Computed values

| Compound | Symmetry | Method | Result |
|---|---|---|---|
| BaSr<sub>2</sub>S<sub>3</sub> | P-3m1 | r²SCAN | volume of the unit cell 176.4 Å³; number of atoms in the cell 6; volume per atom 29.40 Å³ |
| CaCdSn | P-62m | PBE+D3(BJ) | cell volume (9 atoms) 235.3 Å³; volume per atom 26.15 Å³ |
| Na<sub>3</sub>BiSe<sub>4</sub> | I-42m | GGA-PBEsol | volume of the conventional unit cell (16 atoms) 532.8 Å³ |
| ordered Ta<sub>0.5</sub>Nb<sub>0.5</sub>C | P4/mmm | PET-OMat-S (machine-learned potential) | unit-cell volume (4 atoms) 45.31 Å³ |
| Zr<sub>3</sub>PdPt<sub>2</sub>Zn<sub>3</sub>In<sub>3</sub> | Imm2 | r²SCAN | unit cell volume 428.7 Å³; number of formula units Z 2 |
| VAu<sub>2</sub> | Cmcm | HSE06 | cell volume V (Z = 4) 204.4 Å³ |
| Sc<sub>3</sub>PS<sub>2</sub> | C2/c | GGA-PBEsol | unit-cell volume 419.5 Å³; number of formula units Z 4; volume per atom 17.48 Å³ |
| Cu3Zn2O5 | C2 | r²SCAN | unit cell volume (40 atoms) 451.2 Å³; volume per atom 11.28 Å³ |
| KTh<sub>2</sub>AsSe<sub>3</sub> | Cc | r²SCAN | conventional cell volume 743.4 Å³; number of formula units Z 4 |
| PbHfO<sub>3</sub> | C2/m | MACE-MPA-0+D3(BJ) (machine-learned potential) | unit cell volume (Z = 4) 305.5 Å³ |
| CsLiTiS<sub>3</sub> | Cmcm | r²SCAN | unit-cell volume (Z = 4) 578.4 Å³; volume per atom 24.10 Å³ |
| In<sub>7</sub>Br<sub>9</sub> | Pa-3 | r²SCAN+rVV10 | volume of the conventional unit cell (Z = 4) 1981 Å³ |
| MgAu<sub>2</sub>O<sub>4</sub> | C2/c | r²SCAN | cell volume V (Z = 4) 333.8 Å³; volume per atom 11.92 Å³ |
| InSnI<sub>3</sub> | C2/m | r²SCAN+SOC | unit-cell volume 837.7 Å³; number of formula units Z 4; volume per atom 41.88 Å³ |
| ZrTaSi<sub>4</sub> | Pm | GGA-PBE | unit cell volume 95.51 Å³; number of formula units Z 1 |
| Pt12AlGa3 | P-42m | GGA-PBEsol | volume of the unit cell 235.1 Å³; number of formula units Z 1; volume per atom 14.69 Å³ |
| CaF<sub>2</sub> | Fm-3m | GGA-PBEsol | volume of the unit cell 159.8 Å³; number of atoms in the cell 12 |
| BaPd2Si2 | P4/nmm | HSEsol | conventional cell volume 197.9 Å³; number of formula units Z 2 |
| Y2InN3 | I4/mmm | GGA-PBEsol | unit cell volume 165.6 Å³; number of atoms in the cell 12 |
| LuHfN | P-6m2 | GGA-PBEsol | conventional cell volume 97.26 Å³; number of formula units Z 2 |
| Zn2PI | P3m1 | GGA-PBEsol | volume of the conventional unit cell (4 atoms) 100.5 Å³ |
| Cu2NiSn | Fm-3m | r²SCAN | conventional cell volume 216.6 Å³; number of formula units Z 4 |
| CuF | P63mc | AM05 | cell volume V (4 atoms) 45.51 Å³ |
| VWAs<sub>2</sub> | Pmc2<sub>1</sub> | r²SCAN | unit cell volume (Z = 2) 125.8 Å³; volume per atom 15.73 Å³ |
| La2Ni2Pd4B | I4/mmm | MACE-MPA-0 (machine-learned potential) | unit cell volume (Z = 2) 304.3 Å³; volume per atom 16.91 Å³ |
| TcSi<sub>2</sub> | I4/mmm | r²SCAN | conventional cell volume (6 atoms) 77.40 Å³ |
| ordered Ba<sub>0.75</sub>Sr<sub>0.25</sub>Te | Pm-3m | r²SCAN | volume of the unit cell 340.8 Å³; number of atoms in the cell 8 |
| FrCsAgTlCl6 | F-43m | GGA-PBEsol | volume of the unit cell 1154 Å³; number of atoms in the cell 40; volume per atom 28.85 Å³ |
| VNbO<sub>4</sub> | Cmmm | GGA-PBE | unit cell volume 133.8 Å³; number of formula units Z 2; volume per atom 11.15 Å³ |
| Ta<sub>2</sub>O<sub>3</sub>F<sub>3</sub> | Pmmn | r²SCAN | unit cell volume (Z = 2) 248.6 Å³ |
| CdCl<sub>2</sub> | R-3m | rVV10 | conventional cell volume (hexagonal axes, 9 atoms) 225.0 Å³ |
| LuAlO3 | Imma | GGA-PBEsol | volume of the unit cell 198.6 Å³; number of atoms in the cell 20 |